First-principles data

## La2YAgS5 (Cmc21)
r2SCAN meta-GGA results
formation energy relative to the convex hull: 42 meV atom⁻¹
crystal binding energy relative to isolated atoms: 5.36 eV atom⁻¹
ρ: 5.08 g/cm^3

## C12H12Br2Cl2AgN2 (P-1)
MVS results
mean density of states in a window of roughly ±0.4 eV centred on E_F: 0.091 states/eV per atom

## Y3RuAl3Si2 (P-62m)
r2SCAN meta-GGA results
product λ⟨ω²⟩ of EPC constant and mean square phonon frequency in r2SCAN, with any SOC correction: 144 meV²
logarithmic average phonon frequency ω_log in r2SCAN, including any spin-orbit correction: 21.8 meV

## Tl2TcI2Cl4 (C2/m)
r2SCAN+rVV10 shifted to the HSE06 gap results
calculated E_onset − E_g: 0.18 eV
energy at which direct absorption first reaches 10 per micrometre: 2.46 eV
direct absorption coefficient at 589 nm: 0.00 per μm
ideal PCE at 0.5 μm absorber thickness (direct transitions only): 15.5 %

## PaAsTe (I4/mmm)
r2SCAN+rVV10 results
N(E_F) with SOC: 0.96 per eV per atom

## C14H20N2NaO2P (Cc)
HSE06 hybrid DFT results
calculated bandgap energy: 3.85 eV

## In2GaAlP4 (P3m1)
GFN1-xTB (tight binding) results
remark: without LO-TO splitting
maximum zone-center phonon frequency (no LO-TO splitting): 381 1/cm

## Ag4Fe2Mo3O14 (R3m)
r2SCAN+U results
formation energy per atom: -1.41 eV atom⁻¹